r²SCAN+rVV10 run on SbTeSe [C2/m, no. 12] finished: σ_abs/V for a small spherical nanoparticle in water at λ = 400–700 nm = 6.9 μm²/μm³, σ_abs/V for a small spherical nanoparticle in water at λ = 700–1350 nm = 2.3 μm²/μm³
r²SCAN with HSE06 band edges run on Ca₅P₈ [C2/m, no. 12], O_P, site 4i at 0.28 0 0.74, in the growth that favours it most finished: defect formation energy ΔH_D,q (q = +1, E_F = E_V) = 0.25 eV, defect formation energy ΔH_D,q (q = -1, E_F = E_V) = 2.89 eV
r2SCAN meta-GGA run on Au₆SnSb₂ [Fdd2, no. 43] finished: principal EFG component V_zz at the Sn site = 22.4 ×10²¹ V/m², Sn quadrupolar asymmetry parameter η_Q = 0.57, principal EFG component V_zz at the Sb site = 7.46 ×10²¹ V/m², Sb quadrupolar asymmetry parameter η_Q = 0.54, Sb quadrupolar coupling magnitude = 97.9 MHz, max. NQR freq. (Sb) = 27.9 MHz
r²SCAN+rVV10 run on (02-21) RhTe₆Br₃ surface [R-3c, no. 167], top layer 2 Te, then Te finished: outward shift δz of outer Te atoms with respect to mid-slab = -0.07 angstrom